Simulation summary

When Sn4S7Se (space group R3m) is calculated with PET-OMat-S (machine-learned potential), the cell volume V (hexagonal axes, 36 atoms) is 888.1 Å³ and the volume per atom is 24.67 Å³.

We ran DFT (r2SCAN) on Hf4ZrTe2S8 (space group P3m1) and found that its cell volume V is 379.1 Å³ and its number of atoms in the cell is 15.

We ran EAM (force field) on hcp Cu (space group P63/mmc) and found that its cell volume V is 23.55 Å³ and its number of atoms in the cell is 2.

When Ni3Cr2O8 (space group R-3m) is calculated with r²SCAN+U, the cell volume V (hexagonal axes, 39 atoms) is 409.5 Å³.

We ran DFT (LDA) on SnPbAuI7 (space group P1) and found that its cell volume V (10 atoms) is 352.1 Å³ and its volume per atom is 35.21 Å³.

When BaAs2O4 (space group R-3m) is calculated with HSE06+D3, the cell volume V (hexagonal axes) is 356.6 Å³ and the number of atoms in the cell is 21.

We ran rev-vdW-DF2 on Na2ClI (space group Amm2) and found that its cell volume V is 237.6 Å³, its number of atoms in the cell is 8 and its volume per atom is 29.70 Å³.

We ran DFT (LDA) on C6H8N3S5Re (space group P-1) and found that its cell volume V is 563.7 Å³ and its number of atoms in the cell is 46.

When Rb4BeP2 (space group R-3m) is calculated with r²SCAN+rVV10, the cell volume V (hexagonal axes) is 743.2 Å³ and the number of formula units Z is 3.

We ran r²SCAN+D4 on BiBr3 (space group Cmcm) and found that its cell volume V (Z = 4) is 564.8 Å³.

When ScPS4 (space group P-1) is calculated with r²SCAN+D3(BJ), the cell volume V (12 atoms) is 260.8 Å³.

We ran GFN1-xTB (tight binding) on In3Ga3As5Sb (space group Cm) and found that its cell volume V (Z = 2) is 617.7 Å³.

When Be4B6O13 (space group I-43m) is calculated with hybrid DFT (HSE06), the cell volume V is 337.2 Å³ and the number of atoms in the cell is 46.

We ran DFT-PBEsol on 2H-AuAlO2 and found that its cell volume V (8 atoms) is 88.54 Å³ and its volume per atom is 11.07 Å³.

We ran PET-OMat-S (machine-learned potential) on La2Ni17 (space group R-3m) and found that its cell volume V (hexagonal axes) is 737.7 Å³, its number of formula units Z is 3 and its volume per atom is 12.94 Å³.

We ran DFT (r2SCAN) on MgZrAgZn (space group F-43m) and found that its cell volume V (16 atoms) is 291.8 Å³.

We ran DFT (r2SCAN) on CaB2O4(I) and found that its cell volume V (28 atoms) is 307.4 Å³ and its volume per atom is 10.98 Å³.

When Sc2TiNbGe2 (space group P-4m2) is calculated with hybrid DFT (HSE06), the cell volume V (Z = 1) is 112.1 Å³.

We ran DFT (r2SCAN) on BaZn3O4 (space group Pmn21) and found that its cell volume V is 226.9 Å³, its number of formula units Z is 2 and its volume per atom is 14.18 Å³.

We ran EAM (force field) on Pt2Co3Cu3 (space group C222) and found that its cell volume V (Z = 2) is 189.9 Å³.

We ran r²SCAN+D3(BJ) on LaAuOSe (space group P4/nmm) and found that its cell volume V (Z = 2) is 155.7 Å³.

When Ti6RhTe2 (space group P-62m) is calculated with mBEEF, the cell volume V is 157.8 Å³ and the number of atoms in the cell is 9.

We ran hybrid DFT (HSE06) on Cu2CdGeTeS3 (space group C2) and found that its cell volume V is 706.9 Å³ and its number of formula units Z is 4.

We ran r²SCAN+rVV10 on Rb4H2BrCl (space group P2/m) and found that its cell volume V is 257.0 Å³, its number of formula units Z is 1 and its volume per atom is 32.13 Å³.

When Sc3AlInN5 (space group P2/m) is calculated with DFT-PBEsol, the cell volume V (20 atoms) is 218.8 Å³ and the volume per atom is 10.94 Å³.

When A-type Ce2O3 is calculated with DFT (r2SCAN), the cell volume V is 78.70 Å³ and the number of atoms in the cell is 5.

When KIrS2 (space group R3m) is calculated with DFT (r2SCAN), the cell volume V (hexagonal axes, 12 atoms) is 242.0 Å³.

We ran PET-OMat-S (machine-learned potential) on LiCNi3 (space group Pm-3m) and found that its cell volume V is 52.31 Å³ and its number of formula units Z is 1.

We ran DFT-PBEsol on SnGeTe2S2 (space group C2) and found that its cell volume V is 365.7 Å³ and its number of formula units Z is 2.

We ran PET-OMAD-S (machine-learned potential) on RbKAuAs (space group Ama2) and found that its cell volume V is 484.4 Å³, its number of atoms in the cell is 16 and its volume per atom is 30.28 Å³.

When Dy6C3S2 (space group C2/m) is calculated with DFT (r2SCAN), the cell volume V (Z = 2) is 444.0 Å³ and the volume per atom is 20.18 Å³.

When SrO2 (space group Cmcm) is calculated with DFT (LDA), the cell volume V is 195.7 Å³ and the number of formula units Z is 4.